First-principles data

K2SrI2Cl2 (I4/mmm)
functional: HSE
calculated VBM–CBM gap: 4.76 eV

trigonal BaAl2GeSi (P3m1, No. 156)
functional: r²SCAN
intraband plasma frequency: 1.15 eV
Fermi-surface rms average of vF: 3.66 ×10⁵ m/s
ρλ: 144 ×10⁻¹⁶ Ω m²
ωp,min: 0.72 eV
Drude plasma energy (maximum over directions): 1.32 eV
best-axis ρλ: 114 ×10⁻¹⁶ Ω m²

Ti3GaC2 MAX phase
functional: r²SCAN
Ti RMS displacement per axis at 298 K: 0.053 angstrom
Ga RMS displacement per axis at 298 K: 0.095 angstrom
C RMS displacement per axis at 298 K: 0.060 angstrom

triclinic Ti2O(PO4)2 (P-1, No. 2), nitrogen on the oxygen site (N_O), site 2i at 0.1 0.24 0.21, in the growth that favours it most
functional: r2SCAN with HSE06 band edges
defect formation energy at the valence band maximum (q = +1): 1.31 eV
defect formation energy at the valence band maximum (q = 0): 2.62 eV
defect formation energy at the valence band maximum (q = -1): 4.75 eV

orthorhombic Pd6Ag5S (Immm, No. 71)
functional: r²SCAN
real dielectric function ε1(633 nm): -5.9
imaginary permittivity ε″ at 633 nm: 18

nevskite (BiSe) (P-3m1)
functional: r2SCAN + SOC
remark: The undoped crystal's own electrons and holes change the coefficient by 10 μV/K or more up to 10²⁰ per cm³ at 300 K, up to 10²⁰ at 600 K and up to 10²¹ at 900 K, and the second set's often at heavier doping and lower temperature too. Those values, of which some even have their sign reversed, hang on the overlap, and on giving electrons and holes the same relaxation time. r2SCAN can close a real gap. HSE06 gives these bands no gap
a-axis Seebeck coefficient αa (undoped, T = 300 K): -30 μV/K
a-axis Seebeck coefficient αa (undoped, T = 600 K): -35 μV/K
a-axis Seebeck coefficient αa (undoped, T = 900 K): -44 μV/K
thermoelectric power of the undoped crystal parallel to the c axis at 300 K: 24 μV/K
thermoelectric power of the undoped crystal parallel to the c axis at 600 K: -132 μV/K
thermoelectric power of the undoped crystal parallel to the c axis at 900 K: -198 μV/K

ZnAl2O4(110)/Ga2AsP(100) [zincblende (110)] interface
functional: r2SCAN+rVV10 with HSE06 band edges
hole barrier from ZnAl2O4 into Ga2AsP: -3.28 eV
electron barrier from Ga2AsP into ZnAl2O4: 1.00 eV

tetragonal NbTiGe (I4/mmm, No. 139)
functional: HSE
remark: without LO-TO splitting
maximum zone-center phonon frequency (no LO-TO splitting): 402 cm⁻¹

monoclinic Mg5CdO6 (C2/m, No. 12), indium on the cadmium site (In_Cd), in the growth that favours it most
functional: r2SCAN with HSE06 band edges
remark: further charges may be stable
defect formation energy at the valence band maximum (q = +1): -2.50 eV

Ba2Au3ZnBi4 (P-4m2)
functional: r2SCAN+rVV10
DOS(EF) (with SOC): 0.27 per eV per atom

KNaMnO2 (Cccm)
functional: r2SCAN+U
bulk elastic modulus: 57 GPa

ZnSe0.3125Te0.6875/Cd0.875Mg0.125S heterojunction (substrate: InP(001))
functional: HSE06 + SOC
electron barrier from ZnSe0.3125Te0.6875 into Cd0.875Mg0.125S: -0.921 eV
hole barrier from ZnSe0.3125Te0.6875 into Cd0.875Mg0.125S: 1.376 eV
calculated Eg(ZnSe0.3125Te0.6875): 1.854 eV
calculated Eg(Cd0.875Mg0.125S): 2.309 eV

Ca3YO4 (Pm-3m)
functional: r²SCAN
density: 4.15 g/cm^3
energy relative to the most stable decomposition products: 77 meV per atom
atomization energy per atom: 5.86 eV/atom
DOS at EF: 0.18 per eV per atom

Dy3FeGaS7 (P63)
functional: HSE
electronic contribution to the dielectric constant: 6.53
real part of the refractive index: 2.56
n_max − n_min: 0.046
below-bandgap Fresnel reflectance: 0.191
electronic polarisability: 37.9 Å³ per formula unit

cubic Cr (chromium) (Pm-3n, No. 223), at 600 K
functional: r²SCAN
frequency ω at which the normalized cumulative κL of 100 nm grains reaches 50%: 185 cm⁻¹
frequency ω at which the normalized cumulative κL of 100 nm grains reaches 90%: 277 cm⁻¹

monoclinic MnGa2S4 (manganese thiogallate) (Pm, No. 6)
functional: r²SCAN
max. atomic-sphere spin moment ms: 4.14 Bohr magnetons

LaYAgZn (F-43m)
functional: r²SCAN
volume per atom: 25.4 Å³/atom

cubic Fe6Zn2B (Fm-3m, No. 225)
functional: r2SCAN + SOC
mL(Fe) with spins along the a direction: 0.045 Bohr magnetons

rhombohedral LiLu2NbO6 (R3, No. 146)
functional: HSE06+BSE
remark: doubtful
binding energy E_bind of the lowest momentum-direct exciton: 1.149 eV
optical gap (lowest bright exciton): 4.633 eV
n_BSE(589 nm): 2.123

orthorhombic Cu6SnWSe4S4 (Imm2, No. 44)
functional: GGA-PBEsol
volume per atom: 20.5 Å³/atom

orthorhombic Sc2VAsO8 (Amm2, No. 38), +2.25% biaxial strain in the (001) plane
functional: RS-DDH
calculated VBM–CBM gap: 5.65 eV

tetragonal LaIr2Ga2 (P4/nmm, No. 129)
functional: r²SCAN
La-site field-gradient asymmetry parameter: 0.00

orthorhombic barium iodide
functional: r2SCAN + SOC
spin-orbit-induced spin splitting in the valence band: 0.00 meV
spin-splitting parameter α of the valence band: 0.00 eV Å
spin splitting ΔCB: 0.00 meV
spin-splitting coefficient αCB: 0.00 eV Å

orthorhombic LuIrSi (Pnma, No. 62)
functional: HSE06 + SOC
intrinsic Seebeck coefficient at 300 K with DOS scattering: -4 μV/K
intrinsic Seebeck coefficient at 600 K with DOS scattering: -3 μV/K
intrinsic Seebeck coefficient at 900 K with DOS scattering: -3 μV/K